{"compound": "tetragonal MgLuNO", "space_group": "P4/mmm, tetragonal", "method": "hybrid DFT (HSE06)", "conventional cell volume [Å³]": 47.78, "number of atoms in the cell": 4}
{"compound": "monoclinic K2LuInBr6", "space_group": "Pc, monoclinic", "method": "r2SCAN+rVV10", "unit cell volume [Å³]": 674.6, "number of atoms in the cell": 20}